Computed values

YRu4As10P2 (P1, No. 1)
functional: PBEsol
conventional cell volume (17 atoms): 297.3 Å³

NbNi2Al3 (P4/mmm)
functional: PET-OMat-S (machine-learned potential)
cell volume: 81.55 Å³
number of atoms in the cell: 6
volume per atom: 13.59 Å³

D019 MgCd3
functional: PBEsol
conventional cell volume (8 atoms): 159.1 Å³

YCoC (P4_2/mmc, No. 131)
functional: r2SCAN
unit-cell volume: 91.68 Å³
number of atoms in the cell: 6

GaAl7N8 (P4/mmm, No. 123)
functional: PET-OMat-S (machine-learned potential)
volume of the unit cell: 137.4 Å³
number of formula units Z: 1
volume per atom: 8.590 Å³

NaNbS2 (P63/mmc)
functional: r2SCAN
cell volume V (Z = 2): 143.0 Å³

K2CuAuO4 (Amm2)
functional: HSE06
cell volume: 300.3 Å³
number of atoms in the cell: 16

Li3PSeS3 (Aem2, No. 39)
functional: PBE
cell volume (32 atoms): 661.9 Å³

SrCaNb2O6 (P4/mmm, No. 123)
functional: PBE
unit cell volume: 132.0 Å³
number of formula units Z: 1
volume per atom: 13.20 Å³

RaHf (P4/nmm, No. 129)
functional: r²SCAN+D4
unit cell volume (4 atoms): 148.0 Å³
volume per atom: 36.99 Å³

Ba2Mg3Ga (R-3m, No. 166)
functional: PBEsol
unit cell volume (hexagonal axes, Z = 3): 534.0 Å³
volume per atom: 29.66 Å³

C6H16Cl2GeN8 (C2/c, No. 15)
functional: r²SCAN+rVV10
unit-cell volume (Z = 4): 1263 Å³

YZr3ON3 (Pm-3m)
functional: r2SCAN
unit cell volume: 100.7 Å³
number of formula units Z: 1
volume per atom: 12.59 Å³

Nb4W5 (I4/mmm, No. 139)
functional: PET-OMat-S (machine-learned potential)
unit cell volume: 306.1 Å³
number of formula units Z: 2

Li4Mg2Ru2O9 (C2/m, No. 12)
functional: r2SCAN
unit cell volume: 322.3 Å³
number of formula units Z: 2
volume per atom: 9.480 Å³

LaPt2Si2 (P4/nmm, No. 129)
functional: PET-OMat-S (machine-learned potential)
unit cell volume: 184.6 Å³
number of formula units Z: 2